Q: What does r²SCAN give for Sr5Sn2Bi (I4/mcm)?
A: The elastic stiffness C11 is 66.4 GPa, the elastic stiffness C12 is 14.7 GPa, the elastic stiffness C13 is 17.4 GPa, the elastic stiffness C33 is 41.1 GPa, the elastic stiffness C44 is 23.2 GPa and the elastic stiffness C66 is 27.1 GPa.

Task: estimate the r²SCAN shifted to the HSE06 gap result for Na3Er2TmO6 (C2/m) (remark: 4f levels left out).
Answer: photon energy at which the direct absorption coefficient reaches 1 μm⁻¹ 5.89 eV, calculated E_onset − Eg 0.00 eV, photon energy at which the direct absorption coefficient reaches 10 μm⁻¹ 6.55 eV, direct contribution to the absorption coefficient at 589 nm 0.00 per μm and theoretical maximum power conversion efficiency of a 0.5 μm thick solar cell from direct absorption 0.0 %